Calculated properties

cubic Ba$_{2}$CaWO$_{6}$ / PET-MAD-S 1.6 (machine-learned potential) / cell volume V: 592.6 Å³ / number of formula units Z: 4 / volume per atom: 14.82 Å³